Q: What does r2SCAN+SOC give for Y<sub>2</sub>ZnSi (space group #38)?
A: The calculated energy gap is 0.00 eV.

Q: What does HSE06 give for Be<sub>2</sub>MnCl<sub>6</sub> (space group #15)?
A: The calculated energy gap is 5.97 eV.